{"formula": "orthorhombic NiZn2", "sg": "Cmcm", "xc": "DFT-r2SCAN", "L*": 75, "CIE a*": 6, "yellowness (b*)": 5, "chroma C*": 7}
{"formula": "orthorhombic ScZr5In2", "sg": "Pbam", "xc": "DFT-r2SCAN", "L*": 80, "CIE a*": 1, "yellowness (b*)": 6, "chroma C*": 6}
{"formula": "hexagonal PdIn6Bi2", "sg": "P-62m", "xc": "r2SCAN+rVV10", "L*": 91, "CIE a*": -2, "yellowness (b*)": 1, "chroma C*": 2}
{"formula": "CuAu5", "sg": "Amm2", "xc": "DFT-r2SCAN", "L*": 82, "CIE a*": 1, "yellowness (b*)": 8, "chroma C*": 8}